Calculated properties

Q: What does G0W0@HSE06 give for cubic GeV2O4 in Fd-3m, cubic (start: HSE06)?
A: The HSE06+G0W0 band gap is 2.43 eV, the smallest direct QP gap between same-spin bands from one-shot GW on HSE06 is 2.43 eV, the splitting between majority- and minority-spin conduction band edges in HSE06-based G0W0 is 0.00 eV and the exchange splitting of the valence band maximum from G0W0 on top of HSE06 is 0.00 eV.